First-principles data

According to r2SCAN+rVV10, LaAgGeTe3 (P21/m) has a ΔE_f of -0.79 eV atom⁻¹.
According to PBEsol, Rb2PdH6 (Fm-3m) (under an applied pressure of 3 GPa) has a theoretical electronic band gap of 3.16 eV.